Simulation summary

Li3Cd (space group Fm-3m) was studied in SCAN, where its volume of the conventional unit cell equals 288.6 Å³, its number of formula units Z equals 4 and its volume per atom equals 18.04 Å³.
Within DFT-HSE06, LiGaTe2 (space group R-3m) is found to have a volume of the conventional unit cell (hexagonal axes) of 294.1 Å³ and a number of formula units Z of 3.
CuAl3 (space group Pm-3m) was studied in DFT-PBEsol, where its volume of the conventional unit cell equals 59.25 Å³ and its number of atoms in the cell equals 4.
HfSnGe2O8 (space group Cmmm) was studied in DFT-PBEsol, where its volume of the conventional unit cell (24 atoms) equals 261.4 Å³ and its volume per atom equals 10.89 Å³.
Within vdW-DF3-opt1, Al5N2P2As (space group R3m) is found to have a volume of the conventional unit cell (hexagonal axes, Z = 3) of 498.8 Å³.
Within DFT-HSE06, LiCa2AlSe4 (space group I-4) is found to have a volume of the conventional unit cell (Z = 2) of 461.9 Å³ and a volume per atom of 28.87 Å³.
Within PET-OMAD-S (machine-learned potential), Sn3Si5 (space group Pm) is found to have a volume of the conventional unit cell of 199.1 Å³, a number of formula units Z of 1 and a volume per atom of 24.89 Å³.
Within r2SCAN+rVV10, K2PtC2 (space group P-3m1) is found to have a volume of the conventional unit cell (5 atoms) of 116.4 Å³ and a volume per atom of 23.29 Å³.
MgRhZn (space group I4/mmm) was studied in DFT-r2SCAN, where its volume of the conventional unit cell equals 191.2 Å³, its number of formula units Z equals 4 and its volume per atom equals 15.94 Å³.
Within MACE-MPA-0 (machine-learned potential), Ca3MgTi4O12 (space group Pm) is found to have a volume of the conventional unit cell of 226.0 Å³ and a number of formula units Z of 1.
Within PET-OMat-S (machine-learned potential), MoPt2Cu (space group Cmmm) is found to have a volume of the conventional unit cell (Z = 2) of 116.6 Å³.
PbSnSSe (space group Cm) was studied in DFT (LDA), where its volume of the conventional unit cell equals 398.4 Å³ and its number of atoms in the cell equals 16.
Within r2SCAN+rVV10, Yb3InC (space group Pm-3m) is found to have a volume of the conventional unit cell of 121.4 Å³, a number of formula units Z of 1 and a volume per atom of 24.29 Å³.
ordered MgS0.25Te0.75 (space group R3m) was studied in DFT-r2SCAN, where its volume of the conventional unit cell (hexagonal axes) equals 738.8 Å³ and its number of atoms in the cell equals 24.
Within DFT-PBEsol, Hf2MoTiO8 (space group P-42m) is found to have a volume of the conventional unit cell (Z = 1) of 124.0 Å³.
NbMo7 (space group Cmmm) was studied in DFT-HSE06, where its volume of the conventional unit cell (16 atoms) equals 250.7 Å³.